MgCuIn (P-62m, #189); DFT-r2SCAN; permittivity at 633 nm (ε1): -7.5; permittivity at 633 nm (ε2): 27
Ta2Ru5Ge (Pbam); DFT-r2SCAN; permittivity at 633 nm (ε1): 16; permittivity at 633 nm (ε2): 22